Compound & Method & Remark & Result \\
\hline
TiCr$_2$ in contact with ZnSe (110) & r2SCAN with HSE06 band edges & this method failed its lab check & Schottky barrier to the conduction band 0.32 eV; Schottky barrier to the valence band 1.97 eV \\
cubic Cs$_2$GeF$_6$ (111) with a bcc K (111) overlayer, fit 2 & r2SCAN+rVV10 with HSE06 band edges & this method failed a lab check: a barrier's change between two metals on one substrate & Schottky barrier to the conduction band 0.183 eV; Schottky barrier to the valence band 8.61 eV \\
TaNi2Ga on SiGe(001) & r2SCAN with HSE06 band edges & this method failed its lab check & Schottky barrier to the conduction band 0.69 eV; Schottky barrier to the valence band 0.34 eV \\
cubic BeSe (100) with a tetragonal Sr$_2$Nb$_5$O$_9$ (001) overlayer & r2SCAN+rVV10 with HSE06 band edges & this method failed a lab check: a barrier's change between two metals on one substrate & Schottky barrier to the conduction band 2.14 eV; Schottky barrier to the valence band 1.20 eV \\
Pd$_2$Si in contact with GaN (10$\bar{1}$0) & r2SCAN with HSE06 band edges & this method failed its lab check & Schottky barrier to the conduction band 1.04 eV; Schottky barrier to the valence band 2.12 eV \\
orthorhombic InVO$_4$ (011) with a monoclinic Pd$_7$Se$_2$ (001) overlayer & r2SCAN+rVV10 with HSE06 band edges & this method failed a lab check: a barrier's change between two metals on one substrate & Schottky barrier to the conduction band 1.40 eV; Schottky barrier to the valence band 3.25 eV \\
monoclinic Cu$_2$GeS$_3$ (010) with a cubic HfW$_2$ (110) overlayer & r2SCAN+rVV10 with HSE06 band edges & this method failed a lab check: a barrier's change between two metals on one substrate & Schottky barrier to the conduction band 0.23 eV; Schottky barrier to the valence band 1.00 eV \\
C2/m Ni3Sn4(100) on I-42d CuGaS2(101) & r2SCAN+rVV10 with HSE06 band edges & this method failed a lab check: a barrier's change between two metals on one substrate & Schottky barrier to the conduction band 1.02 eV; Schottky barrier to the valence band 1.17 eV \\
tetragonal SrTiN$_2$ (001) with a hexagonal Mg (0001) overlayer & r2SCAN+rVV10 with HSE06 band edges & this method failed a lab check: a barrier's change between two metals on one substrate & Schottky barrier to the conduction band 0.22 eV; Schottky barrier to the valence band 1.70 eV \\
C2/m CuAl(11-2) on P21/c Ba3P14(011) & r2SCAN+rVV10 with HSE06 band edges & this method failed a lab check: a barrier's change between two metals on one substrate & Schottky barrier to the conduction band 0.80 eV; Schottky barrier to the valence band 1.64 eV \\
CuPd (110)/BaO-terminated BaZrO$_3$ (001) (cubic perovskite structure) stack & r2SCAN+rVV10 with HSE06 band edges & - & Schottky barrier to the conduction band 2.13 eV \\
X$_1$-La$_2$SiO$_5$ (010) with a cubic VH$_2$ (110) overlayer & r2SCAN+rVV10 with HSE06 band edges & this method failed a lab check: a barrier's change between two metals on one substrate & Schottky barrier to the conduction band 1.90 eV; Schottky barrier to the valence band 4.34 eV \\